Rb<sub>3</sub>CrMn<sub>2</sub>P<sub>3</sub> [#12]
functional: r2SCAN+rVV10
theoretical band gap: 0.0 eV

Bi<sub>2</sub>InAlSe<sub>5</sub> [#160]
functional: HSE06 with spin-orbit coupling
fraction of the CBM spin texture along a single axis (HSE06): 50 %
HSE06 spin-splitting energy ΔE at the CBM: 42 meV
HSE06+SOC band gap: 0.15 eV
valence-band-edge spin splitting calculated with HSE06: 33 meV
Rashba spin-orbit coupling parameter at the bottom of the conduction band in HSE06: 1.06 eV Å
HSE06 overall share of conduction-band-edge spins along a single axis: 50 %

CuZnBS3 [C222]
functional: r²SCAN
mass density: 4.13 g cm⁻³
cohesive energy (E<sub>coh</sub>): 3.96 eV atom⁻¹

YBiS<sub>2</sub>I<sub>2</sub> [#25]
functional: HSE06
theoretical minimum direct band gap: 2.67 eV